First-principles data

r2SCAN+rVV10 run on Cr2RhTe6 in No. 162 finished: conventional cell volume = 229.2 Å³, number of atoms in the cell = 9